{"formula": "Y5ZrN6", "sg": "C2/m", "xc": "r2SCAN+rVV10", "adhesion energy per unit area on GaN(10−10) at the r²SCAN+rVV10 level [J m⁻²]": 1.62}